Calculated properties

Li2N2Th (P-3, No. 147) was studied in r2SCAN+rVV10, where its volume of the conventional unit cell (15 atoms) equals 194.1 Å³.